Simulation summary

At the r2SCAN level, Ga6As3P2Sb (Cm, No. 8) (+2% uniaxial strain along [001]) shows a maximum first-shell bond length around arsenic of 2.609 Å and an average strain perpendicular to the loading direction of -0.423 %.